Task: estimate the DFT-PBEsol result for Pb$_5$SnS$_2$Te$_4$ [Pm] (-3.6% biaxial strain in the (100) plane).
Answer: volume 29.3 Å³ per atom

Q: What does DFT-r2SCAN give for CoIn$_5$ [I4/mcm]?
A: The formation energy is 0.05 eV per atom.